Simulation summary

At the DFT-r2SCAN level, Li2Ce2Ge3 [No. 63] shows a computed E_gap of 0.00 eV.